Computed values

Calculations on the C_Ga-As_N complex in GaN with HSE06 hybrid DFT (remark: As_N–C_Ga can rearrange into a lower defect) yield a metastable E(+3/+2) - E_VBM of 0.62 eV and a metastable E_CBM - E(+3/+2) of 2.57 eV.

With r2SCAN meta-GGA, we obtain for the V_In-Al_Ga complex in monoclinic InGaZnO4 (#10) (an ordered alloy) (remark: the host may rearrange around Al_Ga–v_In(0); Al_Ga–v_In can rearrange into a lower defect) a metastable E(0/-1) - E_VBM of 0.13 eV.

With PBE0, we obtain for the Sr_Zr-C_O complex in monoclinic ZrO2 a metastable E(+2/+1) - E_VBM of 3.67 eV and a metastable E(+1/0) - E_VBM of 3.60 eV.

Calculations on interstitial Cu in monoclinic HfO2 (P21/c) with PBE0 yield a metastable E(+1/0) - E_VBM of 5.40 eV and a metastable E(0/-1) - E_VBM of 5.10 eV.

With HSE06 hybrid DFT, we obtain for N_O in hexagonal La2O3 (remark: the host may rearrange around N_O(+2)) a metastable E(+2/+1) - E_VBM of 2.08 eV and a metastable E_CBM - E(+2/+1) of 3.22 eV.

With r2SCAN meta-GGA, we obtain for the F_O-F_O complex in cubic Y2O3 (#206) a metastable E(+2/+1) - E_VBM of 3.96 eV and a metastable E(+1/0) - E_VBM of 3.87 eV.

Calculations on the Cl_O-Cl_O complex in corundum (Al2O3) with HSE06 hybrid DFT yield a metastable E(+2/+1) - E_VBM of 7.23 eV, a metastable E_CBM - E(+2/+1) of 0.88 eV, a metastable E(+1/0) - E_VBM of 6.92 eV and a metastable E_CBM - E(+1/0) of 1.19 eV.

With r2SCAN meta-GGA, we obtain for the Li_Ga-C_O complex in monoclinic Ga2O3 (remark: C_O–Li_Ga(0) has rearranged away from the named sites; C_O–Li_Ga(-1) has rearranged away from the named sites) a metastable E(0/-1) - E_VBM of 2.42 eV.

Calculations on the V_O-N_O complex in tetragonal SnO with HSE06 hybrid DFT yield a metastable E(+1/0) - E_VBM of 0.58 eV, a metastable E_CBM - E(+1/0) of 0.03 eV, a metastable E(0/-1) - E_VBM of 0.43 eV and a metastable E_CBM - E(0/-1) of 0.18 eV.

Calculations on the H_i-Se_As complex in GaAs with HSE06 hybrid DFT yield a metastable E(+2/+1) - E_VBM of 0.94 eV and a metastable E_CBM - E(+2/+1) of 0.41 eV.

Calculations on the V_Zn-V_Zn complex in ZnTe with r2SCAN meta-GGA (remark: the host may rearrange around v_Zn–v_Zn(0); v_Zn–v_Zn can rearrange into a lower defect) yield a metastable E(0/-1) - E_VBM of 0.14 eV.

Calculations on the F_i-B_Si complex in zinc-blende SiGe (#216) (an ordered alloy) with r2SCAN meta-GGA (remark: B_Si–F_i can rearrange into a lower defect) yield a metastable E(-1/-2) - E_VBM of 0.40 eV.

With r2SCAN meta-GGA, we obtain for N on O's site next to N on O's site in anatase TiO2 (I41/amd) (remark: a level of N_O–N_O may be missing) a metastable E(-1/-2) - E_VBM of 1.17 eV.

Calculations on N on O's site next to P on Si's site in HfSiO4 (I41/amd) with r2SCAN meta-GGA (remark: N_O–P_Si(-4) has rearranged away from the named sites; some electrons of N_O–P_Si(-4) may be the host's own) yield a metastable E(-3/-4) - E_VBM of 5.26 eV.

Calculations on the O_i-P_C complex in 4H-SiC with r2SCAN meta-GGA (remark: P_C–O_i(+1) is lower with its parts further apart) yield a metastable E(+1/0) - E_VBM of 2.34 eV.

With r2SCAN meta-GGA, we obtain for the Si_Hf-La_Hf complex in HfZrO4 (#7) (an ordered alloy) (remark: La_Hf–Si_Hf(-1) can rearrange into a lower defect) a metastable E(-1/-2) - E_VBM of 4.57 eV.

Calculations on O_N in β-Si3N4 (#176) with PBE0 yield a metastable E(+1/0) - E_VBM of 4.53 eV.

With r2SCAN meta-GGA, we obtain for interstitial Cu in alpha-quartz SiO2 (P3221) (remark: the host may rearrange around Cu_i(-1)) a metastable E(0/-1) - E_VBM of 4.44 eV.

With HSE06 hybrid DFT, we obtain for the V_Te-Cl_Te complex in CdTe (remark: the host may rearrange around Cl_Te–v_Te(-1)) a metastable E(0/-1) - E_VBM of 1.26 eV and a metastable E_CBM - E(0/-1) of 0.25 eV.

Calculations on the Si_C-Al_C complex in cubic diamond (C) with r2SCAN meta-GGA yield a metastable E(-1/-2) - E_VBM of 4.39 eV and a metastable E(-2/-3) - E_VBM of 4.71 eV.

Calculations on the S_N-Ge_Al complex in AlN with r2SCAN meta-GGA yield a metastable E(+2/+1) - E_VBM of 3.24 eV and a metastable E(+1/0) - E_VBM of 3.30 eV.

Calculations on the H_i-V_Sb complex in GaSb with r2SCAN meta-GGA (remark: v_Sb–H_i can rearrange into a lower defect) yield a metastable E(+2/+1) - E_VBM of 0.15 eV and a metastable E(+1/0) - E_VBM of -0.13 eV.